At the DFT-r2SCAN level, PtTe2 in P-3m1 (+1% uniaxial strain along [11-20], other dimensions held) shows a frequency of the lowest Γ-point optical mode (negative values denote imaginary frequencies) of 108.4 cm⁻¹.